We ran r²SCAN on Cs$_{2}$LiAlCl$_{6}$ (Fm$\bar{3}$m, cubic) and found that its net moment is 0.00 μB/formula unit. We ran r2SCAN+rVV10 on Sn$_{2}$Sb$_{2}$Te$_{5}$ (P$\bar{3}$m1, trigonal) and found that its total spin moment per formula unit is 0.00 μB. We ran r2SCAN+D4 on V$_{2}$WO$_{8}$ (P$\bar{3}$m1, trigonal) and found that its total spin moment is 0.00 μB per formula unit. We ran r²SCAN on Li$_{2}$PO$_{3}$F (R$\bar{3}$, rhombohedral) and found that its magnetic moment is 0.00 μB per formula unit. We ran PBE on 1T-TiTe$_{2}$ (P$\bar{3}$m1, trigonal) and found that its magnetic moment is 0.00 μB per formula unit. We ran r²SCAN on Zr$_{3}$InN (Pm$\bar{3}$m, cubic) and found that its net moment m per formula unit is 0.00 μB. We ran r²SCAN on TlScSiS4 (P21) and found that its total spin moment is 0.00 μB per formula unit. We ran r2SCAN+rVV10 on Cs$_{2}$PdICl$_{5}$ (I4mm, tetragonal) and found that its magnetic moment is 0.00 μB per formula unit. When Ni$_{5}$AuAg$_{2}$ (Fmm2, orthorhombic) is calculated with AM05 (remark: another spin order may be lower), the net magnetic moment is 1.95 μB/formula unit. We ran r2SCAN+U+rVV10 on NiNpCl$_{6}$ (P$\bar{3}$1m, trigonal) and found that its total spin moment per formula unit is 0.00 μB. When Sr$_{2}$MnTiO$_{6}$ (Fm$\bar{3}$m, cubic) is calculated with r2SCAN+U, the total magnetic moment is 0.00 μB/formula unit. We ran r²SCAN on HfZr7AgAl2Pb4N4 (Pm) and found that its total magnetic moment per formula unit is 0.00 μB. We ran r2SCAN+rVV10 on MgIn$_{2}$SiP$_{4}$ (I$\bar{4}$2m, tetragonal) and found that its total spin moment per formula unit is 0.00 μB. When Tl$_{2}$Sb$_{2}$O(PO$_{4}$)$_{2}$ (P1, triclinic) is calculated with r²SCAN, the total spin moment is 0.00 μB per formula unit. We ran r2SCAN+rVV10 on Mo2O4(P2O7) (P21/m) and found that its magnetic moment is 0.00 μB per formula unit. When Rb₂Pd₃US₆ (Fmmm) is calculated with r²SCAN, the net moment per formula unit is 2.00 μB. We ran r²SCAN on Ca$_{5}$Si$_{3}$ (I4/mcm, tetragonal) and found that its magnetic moment is 0.00 μB/formula unit. We ran r²SCAN on Na$_{2}$Si$_{2}$O$_{5}$ (P2$_{1}$/c, monoclinic) and found that its net magnetic moment is 0.00 μB/formula unit. When MgAl$_{2}$Si$_{2}$O$_{8}$ (Cmce, orthorhombic) is calculated with r²SCAN, the magnetic moment per formula unit is 0.00 μB. When OsZn$_{2}$ (P6$_{3}$/mmc, hexagonal) is calculated with r²SCAN, the total spin moment per formula unit is 0.76 μB. When BiCd2ZrO6 (R3) is calculated with r²SCAN, the magnetic moment is 0.87 μB per formula unit. When Rb$_{3}$CuCoO$_{5}$ (P1, triclinic) is calculated with r²SCAN, the total magnetic moment is 0.00 μB per formula unit. When MnNi$_{2}$ (I4/mmm, tetragonal) is calculated with PBE (remark: other calculations of this phase find no net moment), the net moment per formula unit is 4.58 μB. When GdIn$_{12}$Al$_{3}$F$_{24}$ (Fmmm, orthorhombic) is calculated with r²SCAN (remark: the magnetic order is undecided), the total spin moment per formula unit is 7.00 μB.